- K$_3$Sb$_7$O$_9$S$_3$ (space group P6$_3$): r²SCAN bulk over shear modulus 2.18, longitudinal sound speed 3.46 km/s, transverse sound speed 1.85 km/s, mean sound speed 2.06 km/s, Debye temperature 216 K, minimum lattice thermal conductivity 0.49 W/(m K)
- C$_{18}$H$_{26}$N$_2$O$_{20}$Yb$_2$ (space group P$\bar{1}$): r2SCAN+rVV10 bulk over shear modulus 2.13, longitudinal sound speed 3.48 km/s, transverse sound speed 1.87 km/s, mean sound speed 2.09 km/s, Debye temperature 292 K, minimum lattice thermal conductivity 0.89 W/(m K)
- Y$_2$ScRh$_4$Ge$_3$ (space group P$\bar{4}$m2): r²SCAN (remark: metallic, and in good metals electrons carry most of the heat) bulk over shear modulus 3.76, longitudinal sound speed 4.93 km/s, transverse sound speed 2.19 km/s, mean sound speed 2.47 km/s, Debye temperature 280 K, minimum lattice thermal conductivity 0.75 W/(m K)
- CaBi$_3$Ru$_4$O$_{14}$ (space group C2): r²SCAN (remark: metallic, and in good metals electrons carry most of the heat) bulk over shear modulus 1.70, longitudinal sound speed 5.81 km/s, transverse sound speed 3.34 km/s, mean sound speed 3.71 km/s, Debye temperature 477 K, minimum lattice thermal conductivity 1.3 W/(m K)
- MoFeAs (space group Pnma): r²SCAN (remark: metallic, and in good metals electrons carry most of the heat) bulk over shear modulus 2.06, longitudinal sound speed 5.60 km/s, transverse sound speed 3.04 km/s, mean sound speed 3.39 km/s, Debye temperature 423 K, minimum lattice thermal conductivity 1.1 W/(m K)
- La2MgPt3Zn4 (space group P-4m2): r²SCAN (remark: metallic, and in good metals electrons carry most of the heat) bulk over shear modulus 3.60, longitudinal sound speed 3.73 km/s, transverse sound speed 1.68 km/s, mean sound speed 1.89 km/s, Debye temperature 209 K, minimum lattice thermal conductivity 0.54 W/(m K)
- Sr$_2$Mg$_6$AgZn (space group R$\bar{3}$m): r²SCAN (remark: metallic, and in good metals electrons carry most of the heat) bulk over shear modulus 1.63, longitudinal sound speed 4.55 km/s, transverse sound speed 2.64 km/s, mean sound speed 2.93 km/s, Debye temperature 288 K, minimum lattice thermal conductivity 0.60 W/(m K)
- hexagonal diamond silicon (space group P6$_3$/mmc): r²SCAN bulk over shear modulus 1.43, longitudinal sound speed 8.99 km/s, transverse sound speed 5.41 km/s, mean sound speed 5.98 km/s, Debye temperature 655 K, minimum lattice thermal conductivity 1.5 W/(m K); vs observed: Si (Fd-3m): longitudinal speed of sound = 8.43 km/s; Si (diamond, Fd-3m): transverse speed of sound = 5845 m/s (298 K), Debye temperature = 647 K (0 K)
- ZnNiAl$_4$O$_8$ (space group R3m): r2SCAN+U bulk over shear modulus 2.57, longitudinal sound speed 8.43 km/s, transverse sound speed 4.27 km/s, mean sound speed 4.78 km/s, Debye temperature 674 K, minimum lattice thermal conductivity 2.1 W/(m K)
- K$_2$AgPS$_4$ (space group P$\bar{1}$): r2SCAN+rVV10 bulk over shear modulus 2.37, longitudinal sound speed 3.59 km/s, transverse sound speed 1.87 km/s, mean sound speed 2.09 km/s, Debye temperature 213 K, minimum lattice thermal conductivity 0.48 W/(m K)
- V$_{10}$Si$_6$N (space group P$\bar{3}$1m): r²SCAN (remark: metallic, and in good metals electrons carry most of the heat) bulk over shear modulus 1.51, longitudinal sound speed 8.55 km/s, transverse sound speed 5.07 km/s, mean sound speed 5.62 km/s, Debye temperature 725 K, minimum lattice thermal conductivity 2.0 W/(m K)
- LiB$_2$N$_2$H$_{11}$ (space group P2$_1$/c): r2SCAN+rVV10 bulk over shear modulus 1.90, longitudinal sound speed 5.27 km/s, transverse sound speed 2.93 km/s, mean sound speed 3.27 km/s, Debye temperature 497 K, minimum lattice thermal conductivity 1.6 W/(m K)